Computed values

1. CrSe₃ (P2₁/m): hybrid DFT (HSE06) theoretical VBM–CBM gap 0.3 eV
2. CdZn₆Se₇ (R3m): hybrid DFT (HSE06) theoretical VBM–CBM gap 2.0 eV
3. BiInTeO₆ (P3̄1c): r2SCAN shifted to the HSE06 gap direct absorption edge (α = 1 μm⁻¹) 3.70 eV, theoretical optical absorption onset relative to E_g 0.37 eV, direct absorption edge (α = 10 μm⁻¹) 4.07 eV, absorption coefficient at 589 nm from direct transitions 0.00 per μm, ideal solar cell efficiency for a 0.5 μm thick absorber with direct absorption only 0.5 %
4. orthorhombic perovskite barium plutonate: r2SCAN+U Pu spin moment magnitude (with SOC) 3.40 μB, total spin magnetic moment with spin-orbit coupling 3.85 μB per formula unit